Sr2Mn2ZnAs2O2 (space group I4/mmm) was studied in DFT-r2SCAN, where its conventional cell volume equals 319.1 Å³ and its number of atoms in the cell equals 18.
Within DFT-r2SCAN, Au4ZnGa7 (space group P-43m) is found to have a conventional cell volume of 226.4 Å³ and a number of formula units Z of 1.
Within PET-OMAD-S (machine-learned potential), CdHg5S3Se3 (space group Cm) is found to have a conventional cell volume of 645.9 Å³ and a number of formula units Z of 2.
TaW2N3 (space group R32) was studied in PET-MAD-S 1.6 (machine-learned potential), where its conventional cell volume (hexagonal axes) equals 186.3 Å³ and its number of atoms in the cell equals 18.
Within rev-vdW-DF2, SnBiSbTe4 (space group R3m) is found to have a conventional cell volume (hexagonal axes) of 702.6 Å³ and a number of atoms in the cell of 21.
Within MACE-MPA-0 (machine-learned potential), Mo4NiGaS8 (space group F-43m) is found to have a conventional cell volume (56 atoms) of 968.0 Å³ and a volume per atom of 17.29 Å³.
RbCdP (space group P4/nmm) was studied in DFT (LDA), where its conventional cell volume (6 atoms) equals 152.3 Å³.
SbAsSe4 (space group Cm) was studied in rev-vdW-DF2, where its conventional cell volume (24 atoms) equals 622.8 Å³.
Within PBE0, pyrochlore Lu2V2O7 (space group Fd-3m) is found to have a conventional cell volume of 967.1 Å³ and a number of atoms in the cell of 88.
Within PET-OMat-S (machine-learned potential), Ga5B2N7 (space group R3m) is found to have a conventional cell volume (hexagonal axes, 42 atoms) of 423.6 Å³.
Within DFT-HSE06, HfCuSi2 (space group P4/nmm) is found to have a conventional cell volume of 121.3 Å³, a number of atoms in the cell of 8 and a volume per atom of 15.16 Å³.
Within SevenNet-l3i5 (machine-learned potential), CsKLi2Cd2O4 (space group Cm) is found to have a conventional cell volume (20 atoms) of 347.1 Å³ and a volume per atom of 17.36 Å³.